Calculated properties

BiSbTe3 in R3m by LDA => cell volume (hexagonal axes) 483.8 Å³, number of atoms in the cell 15
monoclinic Al5NP3Sb in Cm by HSE06 => unit cell volume (20 atoms) 386.8 Å³, volume per atom 19.34 Å³
TiS2 in P63/mmc by GFN1-xTB (tight binding) => cell volume (6 atoms) 102.4 Å³, volume per atom 17.07 Å³
rhombohedral AsBN4Si in R3 by PBEsol => cell volume V (hexagonal axes, 21 atoms) 275.3 Å³
cubic Ca3MgSi2 in Pn-3m by MACE-MPA-0+D3(BJ) (machine-learned potential) => conventional cell volume (12 atoms) 325.5 Å³
orthorhombic Al4CoNi2Pt in Amm2 by PET-OMat-S (machine-learned potential) => conventional cell volume 202.0 Å³, number of formula units Z 2, volume per atom 12.63 Å³
zinc-blende GaSb in F-43m by r2SCAN+rVV10 => cell volume 227.4 Å³, number of formula units Z 4
monoclinic Li2WO4·H2O in P2_1 by r²SCAN => cell volume (20 atoms) 245.2 Å³
tetragonal NbSi2Ta in P4/mmm by r2SCAN+rVV10 => unit-cell volume 67.28 Å³, number of formula units Z 1
orthorhombic Ba2O7Ru2 in Ima2 by r²SCAN => cell volume V (44 atoms) 619.5 Å³, volume per atom 14.08 Å³
rhombohedral Si7Sn3 in R3m by LDA => unit cell volume (hexagonal axes) 697.4 Å³, number of formula units Z 3
rhombohedral Au2Ca5Na5O4 in R-3m by r²SCAN => unit cell volume (hexagonal axes) 1018 Å³, number of atoms in the cell 48, volume per atom 21.20 Å³